First-principles data

Crystal; Space group; Case; Functional; Remark; Result
Li2Pd3Zn; P4/mmm, No. 123; -; N12; -; lowest zone-center optical phonon frequency (negative if imaginary) 86.55 cm^-1
Mg2LaNbN4; Pmn21, No. 31; Ce_La, 1 out of 4; SevenNet-l3i5 (machine-learned potential); -; ΔE_sub -0.2 eV
C2/m SrBi2O4(100) on Ia-3d Gd3Ga5O12(110); -; -; r2SCAN+rVV10 with HSE06 band edges; 4f levels left out; "ΔE_v (SrBi2O4 relative to Gd3Ga5O12) 0.47 eV; ΔE_c (SrBi2O4 relative to Gd3Ga5O12) -1.20 eV"
C10H8CdN2O2S2; P21/c, No. 14; -; r2SCAN+rVV10; -; "rms displacement of N along the a axis at 298 K 0.126 Å; rms displacement of N along the b axis at 298 K 0.134 Å; square root of the c-axis mean-square displacement (MSD) of N at 298 K 0.126 Å; rms displacement of H along the a axis at 298 K 0.191 Å; rms displacement of H along the b axis at 298 K 0.230 Å; square root of the c-axis mean-square displacement (MSD) of H at 298 K 0.201 Å"
RbRaAsS4; P21/m, No. 11; -; r2SCAN+rVV10; -; "formation energy relative to the convex hull 0.0 meV per atom; energy of cohesion 3.77 eV per atom; D_calc 4.05 g/cm3; formation energy with SOC -1.216 eV per atom"
Al3Pu(BO3)4; C2; -; r²SCAN; -; V/N 9 Å3/atom
Ta4Cr3; P6/mmm, No. 191; -; HISS+SOC; -; "density of states within about 0.2 eV of the Fermi energy 0.556 states/eV per atom; G_VRH 71.60 GPa; Hill-averaged Young's modulus 195.5 GPa; C11 380.5 GPa; C12 246.2 GPa; C13 128.4 GPa"
C26H28CoN2O10; P-1; -; r2SCAN+rVV10; -; "formation energy relative to the convex hull 168 meV per atom; energy of cohesion 4.98 eV per atom; D_calc 1.69 g/cm3"
La2Pt4Al3Si; P-4m2; -; r²SCAN; -; "average Bader volume per La atom 20.8 Å3; average Bader volume per Pt atom 28.6 Å3; average Bader volume per Al atom 7.1 Å3; average Bader volume per Si atom 14.1 Å3"
ZrIr; P21/m, No. 11; -; r²SCAN; -; DOS at the Fermi level 0.54 per eV per atom
double perovskite Eu2MgIrO6; -; -; r²SCAN; -; "magnetic moment on the europium atom 6.21 Bohr magnetons; magnetic moment on the iridium atom -0.69 Bohr magnetons"
K3Sc2TiTe6; C2/m; -; r2SCAN+rVV10; -; absolute value of the spin moment μ_S at the Ti site (SOC included) 0.92 Bohr magnetons
Sc2Rh2Ga3; C2/m, No. 12; -; r²SCAN; -; "mean atoms-in-molecules (AIM) charge on Sc 1.59 e; mean atoms-in-molecules (AIM) charge on Rh -1.44 e; mean atoms-in-molecules (AIM) charge on Ga -0.10 e"
hexagonal SrAs(10-10) on top of monoclinic SrBi2O4(100); -; -; r2SCAN+rVV10; -; "interface separation energy 0.77 J m⁻²; minimum interfacial distance 2.51 Å; interfacial dipole shift 0.14 eV"
Sr2Pt3GaAl4; P-4m2; -; r²SCAN; -; ΔH_f -0.9 eV per atom
Hf2Sn4Nb2O13; C2; -; HSE06; -; calculated VBM–CBM gap 2.4 eV